Within r2SCAN, Eu2Sr21O24 (space group P2/m) is found to have a conventional cell volume (Z = 1) of 814.0 Å³.